[r²SCAN+rVV10] C12H17ClN4O (P-1): gap slope with pressure = -111 meV/GPa, calculated gap slope with log volume = 1.24 eV, calculated least direct gap slope with log volume = 1.05 eV, hydrostatic bulk modulus = 11.2 GPa
[DFT-r2SCAN] NaSmS2 (R-3m): rms displacement along one axis at 298 K (Na) = 0.136 Å, rms displacement along one axis at 298 K (Sm) = 0.088 Å, rms displacement along one axis at 298 K (S) = 0.092 Å
[r²SCAN+rVV10] rock-salt caesium bromide (Fm-3m): energy above hull = 42 meV/atom, cohesive energy = 3.15 eV/atom, density = 3.75 g/cm³; vs expt.: CsBr (CsCl structure, Pm-3m): density = 4.45 g/cm³ (293 K, X-ray); CsBr (Pm-3m): cohesive energy = 591 kJ/mol (heats of formation)
[r²SCAN+rVV10] Pd2Si (10-10) on InGaSb2 (100) [zincblende (110)] (remark: this method failed a lab check: work of separation): work of separation = 1.55 J/m²
[r²SCAN with HSE06 band edges] ScAl3N4 (Cm), interstitial N, in the growth that favours it most: formation energy with Fermi level at valence band top (charge 0) = 4.24 eV, formation energy with Fermi level at valence band top (charge -1) = 6.89 eV, formation energy with Fermi level at valence band top (charge -2) = 11.34 eV, formation energy with Fermi level at valence band top (charge -3) = 15.65 eV
[DFT-r2SCAN] TiPdZnIn (F-43m): elastic constant (C11) = 137 GPa, elastic constant (C12) = 130 GPa, elastic constant (C44) = 69.6 GPa
[DFT-r2SCAN] Mn5Co (P4/mmm): magnetisation = 0.66 T, spin polarisation at Fermi level = 2 %
[DFT-r2SCAN] MoSi2-type OsAl2: energy above hull = 0.0 meV/atom, cohesive energy = 5.73 eV/atom, density = 9.79 g/cm³, formation energy with spin-orbit coupling = -0.611 eV/atom